Pd2Ni3(10-11) surface (R-3m, No. 166), outermost layer Ni, subsurface Pd, Ni and Pd; DFT-r2SCAN; half the trace of the surface stress tensor (tensile positive) 1.4 N/m
cubic ReO3(100) surface, outermost layer half a plane of O, subsurface ReO2; DFT-r2SCAN; half the trace of the surface stress tensor (tensile positive) 2.9 N/m
Tl2CdGeTe4 (I-42m), (100) surface, ending in 2 Te over Tl2CdGe; r²SCAN+rVV10; half the trace of the surface stress tensor (tensile positive) 0.3 N/m